Calculated properties

r2SCAN with HSE06 band edges run on largely disordered LaW/a-HfO2 interface, interfacial oxygen 4.5 nm⁻² (remark: a learned potential made the glass; doubtful) finished: barrier height ΦBp = 4.632 eV
r2SCAN+rVV10 with HSE06 band edges run on BiInO3(100) with a Zr(0001) overlayer (remark: this method failed a lab check: a barrier's change between two metals on one substrate) finished: barrier height ΦBp = 2.49 eV